First-principles data

Calculations on SrIrSi (P213) with r2SCAN yield a cell volume V of 272.1 Å³, a number of atoms in the cell of 12 and a volume per atom of 22.67 Å³. Calculations on Mn<sub>9</sub>O<sub>8</sub>Cl<sub>2</sub> (R-3m, No. 166) with r2SCAN yield a unit cell volume (hexagonal axes, 57 atoms) of 703.4 Å³ and a volume per atom of 12.34 Å³. Calculations on SnSiO<sub>4</sub> (F-43m, No. 216) with rigid-ion Morse (force field) yield a unit cell volume (24 atoms) of 540.8 Å³. With r2SCAN, we obtain for TaNiGa (F-43m, No. 216) a cell volume V of 185.2 Å³ and a number of atoms in the cell of 12. Calculations on Heusler TiFe<sub>2</sub>Sn (Fm-3m, No. 225) with r2SCAN yield a cell volume V (16 atoms) of 215.4 Å³ and a volume per atom of 13.46 Å³. With MACE-MPA-0 (machine-learned potential), we obtain for NaLi<sub>2</sub>Sc<sub>6</sub>Nb<sub>3</sub>N<sub>12</sub> (Fmm2, No. 42) a volume of the conventional unit cell of 1083 Å³ and a number of formula units Z of 4. With PBEsol, we obtain for NbW (Pm-3m) a unit-cell volume (Z = 1) of 32.90 Å³ and a volume per atom of 16.45 Å³. With r2SCAN, we obtain for Y<sub>3</sub>Co<sub>2</sub>Ag (P4/mmm, No. 123) a volume of the unit cell (6 atoms) of 125.7 Å³. With r2SCAN, we obtain for TiMoN<sub>2</sub> (P6<sub>3</sub>/mmc, No. 194) a cell volume V of 78.48 Å³ and a number of formula units Z of 2. With AM05, we obtain for CuNb (Cmcm) a cell volume of 115.6 Å³ and a number of atoms in the cell of 8. With MS2, we obtain for LaYO<sub>3</sub> (P3m1, No. 156) a conventional cell volume of 74.23 Å³ and a number of atoms in the cell of 5. With SevenNet-0 (machine-learned potential), we obtain for Ti6C5N (P-3m1) a cell volume V (12 atoms) of 121.1 Å³. With r2SCAN+rVV10, we obtain for BaZrSe3 (Cmc21) a volume of the conventional unit cell (Z = 4) of 565.4 Å³. Calculations on Na3Al3(BO3)4 (I-43d) with r2SCAN yield a cell volume (Z = 4) of 1238 Å³ and a volume per atom of 14.07 Å³. With PBEsol, we obtain for Sb<sub>2</sub>S<sub>3</sub> (Immm, No. 71) a volume of the conventional unit cell of 439.6 Å³ and a number of atoms in the cell of 20. Calculations on Co<sub>3</sub>TeO<sub>8</sub> (R-3m, No. 166) with r2SCAN+rVV10 yield a unit cell volume (hexagonal axes) of 378.4 Å³ and a number of atoms in the cell of 36. With WC, we obtain for MgGeN<sub>2</sub> (P3m1, No. 156) a volume of the unit cell of 48.09 Å³ and a number of atoms in the cell of 4. With PBEsol, we obtain for GeBiSbS<sub>4</sub> (I-4m2, No. 119) a cell volume V of 322.5 Å³, a number of atoms in the cell of 14 and a volume per atom of 23.04 Å³. Calculations on CsK<sub>3</sub>AuCl<sub>3</sub> (Pm-3m, No. 221) with LDA yield a conventional cell volume (Z = 1) of 261.1 Å³. With HSE06+D3, we obtain for InTe (P6<sub>3</sub>/mmc, No. 194) a conventional cell volume (Z = 4) of 271.5 Å³. With PBEsol, we obtain for BaAu2SiSe4 (I222) a cell volume V of 421.4 Å³, a number of formula units Z of 2 and a volume per atom of 26.33 Å³. With r2SCAN, we obtain for Sc<sub>2</sub>Cr<sub>4</sub>Zn<sub>3</sub>C<sub>3</sub> (C2/c, No. 15) a unit cell volume (Z = 4) of 601.9 Å³. Calculations on Ba3V3Tl2 (P63/mmc) with PBE yield a cell volume V of 512.0 Å³ and a number of formula units Z of 2. Calculations on CdZnSSe (P3m1, No. 156) with PET-MAD-S 1.6+D3(BJ) (machine-learned potential) yield a volume of the conventional unit cell of 94.19 Å³, a number of formula units Z of 1 and a volume per atom of 23.55 Å³. Calculations on HfMoN<sub>2</sub> (P-6m2, No. 187) with r2SCAN+D3(BJ)+SOC yield a unit-cell volume of 42.64 Å³ and a number of atoms in the cell of 4. With PET-OMAD-S (machine-learned potential), we obtain for rhombohedral Al<sub>4</sub>C<sub>3</sub> a cell volume V (hexagonal axes) of 241.2 Å³ and a number of atoms in the cell of 21. With LAK, we obtain for Sr(OH)<sub>2</sub> (Pnma, No. 62) a unit cell volume of 238.0 Å³ and a number of atoms in the cell of 20. Calculations on Sn2Cd3Se2Te3 (C2/m) with PET-OMAD-S (machine-learned potential) yield a volume of the unit cell of 531.8 Å³ and a number of atoms in the cell of 20. With r2SCAN, we obtain for ZnAl<sub>4</sub>As<sub>4</sub>Se (R3m, No. 160) a cell volume (hexagonal axes, Z = 3) of 685.9 Å³ and a volume per atom of 22.86 Å³. With r2SCAN, we obtain for GaB<sub>2</sub>N<sub>2</sub>P (P3m1, No. 156) a volume of the unit cell (6 atoms) of 58.65 Å³ and a volume per atom of 9.775 Å³. With r2SCAN+D3(BJ), we obtain for GeTeI (P-1, No. 2) a unit-cell volume of 220.7 Å³ and a number of formula units Z of 2. With PBEsol, we obtain for YAgCd (P-62m) a unit cell volume of 199.4 Å³ and a number of formula units Z of 3.